Simulation summary

ZnSnF6 (space group Pn-3) / r2SCAN meta-GGA / unit cell volume: 454.7 Å³ / number of formula units Z: 4 / volume per atom: 14.21 Å³
NbV3C4 (space group Pm-3m) / DFT (PBE) / unit cell volume (8 atoms): 77.25 Å³ / volume per atom: 9.656 Å³
MgHg5Se4Te2 (space group P3m1) / DFT (PBEsol) / conventional cell volume (Z = 1): 363.9 Å³
KBe2(BO3)F2 (space group R-3c) / r2SCAN meta-GGA / unit cell volume (hexagonal axes, 54 atoms): 628.6 Å³
InAl2AsSb2 (space group P3m1) / PET-OMAD-S (machine-learned potential) / cell volume: 172.1 Å³ / number of atoms in the cell: 6 / volume per atom: 28.68 Å³
Ru4Pd4SbAs3 (space group P-43m) / DFT (PBEsol) / cell volume: 194.6 Å³ / number of atoms in the cell: 12 / volume per atom: 16.22 Å³
MgCdAsCl (space group P-6m2) / SCAN / conventional cell volume: 100.5 Å³ / number of formula units Z: 1 / volume per atom: 25.12 Å³
Na4Be4AsP3 (space group Imm2) / HSE06 hybrid DFT / volume of the conventional unit cell (24 atoms): 419.7 Å³
SrPt2 (space group Fd-3m) / r2SCAN meta-GGA / unit-cell volume (Z = 8): 478.0 Å³
In2PAs (space group R3m) / DFT (PBEsol) / cell volume V (hexagonal axes, 12 atoms): 327.6 Å³
ZrNb2WP4 (space group Pmm2) / r2SCAN meta-GGA / conventional cell volume (8 atoms): 129.3 Å³
Y2C (space group R-3m) / DFT (PBE) / volume of the unit cell (hexagonal axes): 207.2 Å³ / number of formula units Z: 3